Computed values

Formula; Space group; Case; Functional; Result
YInGe; #63; -; r²SCAN; "plasma energy 3.76 eV; rms electron group velocity at EF 6.42 ×10⁵ m/s; ρλ 24.0 ×10⁻¹⁶ Ω m²; ωp,min 3.17 eV; largest principal value of ωp 4.29 eV; electrical resistivity times electron mean free path (ρ·λ) for transport along the best axis 17.2 ×10⁻¹⁶ Ω m²"
Ba6ZrS8; #225; (210)-oriented surface; r²SCAN; surface energy γ 0.55 J m⁻²
CaPb2PtO6; #65; -; HSE06; calculated E_gap with SO coupling 0.00 eV
Ni2Sc2O7; #227; -; r2SCAN+U; "average Bader volume per Ni atom 6.7 Å3; average Bader volume per Sc atom 8.2 Å3; average Bader volume per O atom 10.8 Å3"
Mn3Co4Al; #139; -; r²SCAN; density of states at the Fermi level 0.52 per eV per atom
Li2Nd2Ge3; #63; (100)-oriented surface, outermost layer Li2Nd2Ge3, subsurface Li2Nd2Ge3; r²SCAN; average surface stress (fxx + fyy)/2 (positive in tension) 0.0 N/m
C10H6Cl6N2Zn; #117; -; r2SCAN+rVV10 shifted to the HSE06 gap; "static refractive index n(0) 1.84; ε∞ 3.38; real part of the complex refractive index at 589 nm 1.88; long-wavelength refractive-index anisotropy 0.246; birefringence (λ = 589 nm) 0.275; Vd 26"
hexagonal Dy2O3; -; O(i), in the growth environment that most promotes this defect; r2SCAN with HSE06 band edges; "energy of formation for net charge +2 with the electron chemical potential at the VBM 1.70 eV; energy of formation for net charge 0 with the electron chemical potential at the VBM 1.66 eV; energy of formation for net charge -2 with the electron chemical potential at the VBM 6.66 eV"
strontianite (SrCO3); -; conduction electrons; r2SCAN + spin-orbit coupling; "maximum PF/τ at room temperature 4.0 ×10¹⁰ W/(m K² s); maximum PF/τ at 600 K 11 ×10¹⁰ W/(m K² s); maximum PF/τ at 900 K 18 ×10¹⁰ W/(m K² s)"
Ag2FeCuSb2O8; #81; -; LDA; "electronic density of states near the Fermi level (within about 0.4 eV) 0.345 states/eV per atom; spin polarization near the Fermi level -31.60 %; largest atomic spin magnetic moment 3.615 Bohr magnetons"
ordered Mg0.8Cd0.2S; #119; T/K = 600; r²SCAN; "median speed of heat-carrying phonons along the highest-κ direction 2.1 km/s; median relaxation time τ of the heat carriers in the direction of maximum thermal conductivity 5.4 ps"
Mg3Zn2Ga; #65; -; r²SCAN; "C_abs/V of a small sphere in water (400–700 nm) 9.5 μm²/μm³; C_abs/V of a small sphere in water (700–1350 nm) 0.90 μm²/μm³"
Au2AgIn; #123; -; PBEsol; "softest optical mode frequency at q = 0 (negative if unstable) 41.99 1/cm; phonon contribution to the basal-plane electrical resistivity at room temperature 9.236 μΩ-cm; phonon contribution to the c-axis resistivity at room temperature 10.05 μΩ-cm; electron MFP at room temperature 10.52 nm"
K2SmYO4; P2/m; -; r²SCAN; "minimum yttrium–oxygen bond distance d_min 2.31 angstrom; minimum samarium–oxygen bond distance d_min 2.36 angstrom; minimum potassium–oxygen bond distance d_min 2.78 angstrom"
Ba2Pd6GeBi; #12; -; r²SCAN; resistivity–mean free path product along the worst axis 49.9 ×10⁻¹⁶ Ω m²
ordered SrSe0.25S0.75; #12; T/K = 300; r2SCAN+rVV10; "frequency below which phonons contribute 50% of κL in 100 nm grains 75 1/cm; frequency below which phonons contribute 90% of κL in 100 nm grains 135 1/cm"
Y3Co2Ni; P4/mmm; -; r²SCAN; "L* value 74; a* (CIELAB colour) 3; CIELAB b* 2; CIELAB chroma C* 3"
ScRhPt2; #123; -2% axial strain in the [100] direction; PBEsol; softest optical mode frequency at q = 0 (negative if unstable) 121.7 1/cm
Zr2NbC3; #62; -; r²SCAN; bulk modulus B0 257 GPa
monoclinic Bi3FeMo2O12; -; -; r2SCAN+U; valence-band separation Ev1 − Ev2 within the VBM spin channel 0.00 eV
Ta6NbIr; #65; -; r²SCAN; resistivity–mean free path product along the worst axis 10.1 ×10⁻¹⁶ Ω m²
MnMoO4; #63; -; r2SCAN+U; "electron effective mass along the a axis 5.6 mₑ; me*[010] 9.7 mₑ; electron effective mass along the c axis 14 mₑ"
LaMn2C2; I4/mmm; -; r²SCAN; density of states at the Fermi level 0.47 per eV per atom
C8H24FeN2Se10Sn4; #82; -; HSE06; calculated band gap Eg 2.03 eV